* Au2ScHgSi2 (space group P-6m2): PET-OMAD-S (machine-learned potential) unit-cell volume 106.9 Å³, number of formula units Z 1
* CdMg3S4 (space group P-43m): DFT (r2SCAN) unit cell volume 186.6 Å³, number of atoms in the cell 8
* SiO2 (silica) (space group P6322): non-SCC DFTB (tight binding) unit cell volume (12 atoms) 176.8 Å³, volume per atom 14.73 Å³
* Li4Zn2SiGeO8 (space group Pm): rigid-ion Morse (force field) unit cell volume (16 atoms) 169.2 Å³
* BiCuOSe (bismuth copper oxyselenide) (space group P4/nmm): rVV10 cell volume 146.0 Å³, number of atoms in the cell 8, volume per atom 18.25 Å³
* MnO2 (space group I4/m): PET-OMat-S (machine-learned potential) (remark: not the ground state) unit cell volume (24 atoms) 285.9 Å³
* PbP (space group P-3m1): rev-vdW-DF2 volume of the conventional unit cell (4 atoms) 97.83 Å³
* SnHf2 (space group P63/mmc): DFT (r2SCAN) unit cell volume (6 atoms) 127.9 Å³, volume per atom 21.31 Å³
* CsSnCl3 (cesium tin trichloride) (space group R3c): r2SCAN+rVV10 unit cell volume (hexagonal axes) 1008 Å³, number of atoms in the cell 30
* Zn2BeCdS4 (space group I-42m): DFT (r2SCAN) unit-cell volume 309.7 Å³, number of atoms in the cell 16
* CoNiSn2 (space group Pnnm): DFT (PBEsol) conventional cell volume 132.8 Å³, number of atoms in the cell 8
* K2CrVN4 (space group I-4): DFT (r2SCAN) unit cell volume 252.6 Å³, number of atoms in the cell 16
* CoIrIn4 (space group I422): DFT (PBEsol) unit-cell volume (Z = 2) 226.5 Å³, volume per atom 18.87 Å³
* ZrHfSe (space group P4/nmm): DFT (r2SCAN) cell volume (6 atoms) 127.9 Å³
* SiS2 (silicon disulfide) (space group P42/nmc): HSE06+D3 unit cell volume 120.2 Å³, number of formula units Z 2
* Zn2NiSc3 (space group P4/mmm): vdW-DF-cx conventional cell volume 102.8 Å³, number of atoms in the cell 6, volume per atom 17.13 Å³
* Al2NP (space group P3m1): DFT (PBE) unit cell volume 61.07 Å³, number of formula units Z 1
* Y2GeSiO7 (space group Cm): MACE-MPA-0 (machine-learned potential) cell volume V 307.5 Å³, number of formula units Z 2
* InAsO4 (space group Cmcm): DFT (r2SCAN) volume of the unit cell (24 atoms) 314.6 Å³
* AgNaRb2Cl5 (space group Cmc21): r2SCAN+rVV10 cell volume 993.2 Å³, number of formula units Z 4
* AlGaAsSb (space group R3m): r2SCAN+D4 cell volume (hexagonal axes) 615.5 Å³, number of atoms in the cell 24, volume per atom 25.65 Å³
* In2Ga3P2Sb3 (space group I-4m2): DFT (r2SCAN) unit cell volume 550.8 Å³, number of formula units Z 2
* TlPbInCl6 (space group P312): r2SCAN+rVV10 unit cell volume 283.9 Å³, number of atoms in the cell 9
* HgCa2O2I2 (space group C2/m): LAK unit cell volume 360.6 Å³, number of atoms in the cell 14, volume per atom 25.75 Å³